Calculated properties

* Ta2WN3 [P-62c]: PBEsol conventional cell volume (Z = 2) 132.5 Å³
* rhombohedral BaCaCuGe [R3m]: HSE06 conventional cell volume (hexagonal axes) 403.7 Å³, number of atoms in the cell 12, volume per atom 33.64 Å³
* monoclinic GeAs [C2/m]: r2SCANh unit cell volume (Z = 8) 417.8 Å³
* Fe8Mn3Pt2Ni3 [Amm2]: PBEsol (remark: doubtful) unit cell volume (Z = 2) 369.2 Å³, volume per atom 11.54 Å³
* alpha-Na2MoO4: r2SCAN+D3 cell volume (Z = 8) 731.9 Å³
* orthorhombic MgMoO4 [Cmcm]: PBEsol volume of the unit cell 314.0 Å³, number of formula units Z 4
* tetragonal TaAg2Al5 [I4/mmm]: MS-PBEl cell volume V (16 atoms) 260.5 Å³
* Pb4ZnS4Te [Imm2]: PBEsol conventional cell volume (Z = 2) 648.8 Å³
* monoclinic TiWCo3 [Cc]: r2SCAN cell volume 247.8 Å³, number of atoms in the cell 20
* orthorhombic BaFBr [Pnma]: AM05 unit cell volume 378.2 Å³, number of formula units Z 4, volume per atom 31.52 Å³
* monoclinic MgNiRh2B [P2/m]: r2SCAN cell volume V (20 atoms) 243.4 Å³, volume per atom 12.17 Å³
* monoclinic Na3Sc2AlSe6 [C2/m]: r2SCAN volume of the conventional unit cell (24 atoms) 537.4 Å³
* tetragonal CuRhPt2Al4 [P4mm]: HSE06 cell volume V 110.5 Å³, number of formula units Z 1
* trigonal SrZrF6 [P312]: PBEsol unit cell volume 147.7 Å³, number of formula units Z 1, volume per atom 18.46 Å³
* tetragonal Ga2SbBi [P-4m2]: PBEsol unit cell volume 120.3 Å³, number of atoms in the cell 4, volume per atom 30.08 Å³
* rhombohedral NaCuO2 [R-3m]: r2SCAN cell volume (hexagonal axes) 120.2 Å³, number of atoms in the cell 12